Calculated properties

## YInS₂ (#160)
r2SCAN and r2SCAN+rVV10 results
remark: signs depend on the cell's orientation
r33^el: 0.94 pm/V
r22^el: -1.51 pm/V
r13^el: -0.63 pm/V
r51^el: -0.55 pm/V

## Y₂Rh₅B₄ (#69)
DFT-r2SCAN results
worst-axis resistivity scaling figure of merit ρ_0 × λ: 31.7 ×10⁻¹⁶ Ω m²

## Co₃Ga (#194)
r2SCAN with spin–orbit coupling results
magnetic anisotropy constant K: 2.58 MJ/m³
magnetocrystalline anisotropy energy: 0.24 meV per magnetic atom
anisotropy field: 5.2 T
magnetic hardness parameter κ: 1.44
upper bound on (BH)_max: 311 kJ/m³
spin-only saturation magnetization μ₀M_s: 1.25 T

## hexagonal carbon(0001)/tetragonal silver gallium sulfide (110) Schottky contact
r2SCAN+rVV10 with HSE06 band edges results
remark: this method failed a lab check: a barrier's change between two metals on one substrate
electron Schottky barrier: 0.15 eV
hole Schottky barrier: 2.12 eV